Computed values

r2SCAN+rVV10 run on Ga2BaSb2O7 (#155) finished: unit-cell volume (hexagonal axes) = 639.7 Å³, number of formula units Z = 3
DFT-r2SCAN run on Mn2ZnO4 (#141) finished: unit-cell volume = 301.0 Å³, number of formula units Z = 4
r2SCAN0+SOC run on KZnP (P-6m2) finished: unit-cell volume = 72.95 Å³, number of formula units Z = 1
r2SCAN+rVV10 run on B3PS2 (R3m) finished: unit-cell volume (hexagonal axes) = 234.5 Å³, number of formula units Z = 3
r2SCAN+rVV10 run on Hf4S5Se3 (Pm) finished: unit-cell volume = 282.7 Å³, number of formula units Z = 1
DFT-r2SCAN run on Al2FeO4 spinel finished: unit-cell volume = 538.2 Å³, number of atoms in the cell = 56, volume per atom = 9.610 Å³
DFT-PBEsol run on Na3LiO2 (P-4m2) finished: unit-cell volume (6 atoms) = 76.37 Å³, volume per atom = 12.73 Å³
DFT (LDA) run on Hg3Tl2Te4 (#15) finished: unit-cell volume (36 atoms) = 1070 Å³, volume per atom = 29.71 Å³